Simulation summary

Compound; Theory; Remark; Modulus of elasticity in tension [GPa]; Mean coordination; Mean bond length [Å]; per-atom formation energy [eV per atom]; Hydrostatic pressure P [GPa]
a-C81H19 (2.298 g/cm3); r2SCAN+rVV10; a learned potential made the glass; 298.518; 3.346; 1.476; 0.425; 3.525